We ran r2SCAN meta-GGA on tetragonal VNi₂Al₅ (space group #139) and found that its interband contribution to ε2 at 3 eV is 15 and its interband contribution to ε2 at 5 eV is 13.
When tetragonal LuSnO (space group #129) is calculated with MACE-MPA-0 (machine-learned potential), the C44 is 13.61 GPa, the Poisson's ratio (Voigt–Reuss–Hill average) is 0.339, the speed of sound (longitudinal, polycrystalline) is 3.514 km/s, the polycrystalline shear wave velocity is 1.734 km/s and the θD from elastic constants is 216.5 K.
When LaAuSn (space group F-43m) is calculated with r2SCAN meta-GGA (remark: without LO-TO splitting), the highest optical phonon frequency at Γ is 136 cm^-1.
When the (001) surface of Sr(SCN)2 (space group C2/c) (ending in N over C, from the bulk band edges) is calculated with HSE06 hybrid DFT, the valence band maximum below the vacuum level is 7.5 eV.